DFT results

We ran the study of adsorption in BEEF-vdW (on RPBE's structures) on rutile NbO2 (100) (No. 136) and found that its spread of the adsorption energy of H over BEEF-vdW's ensemble is 0.15 eV.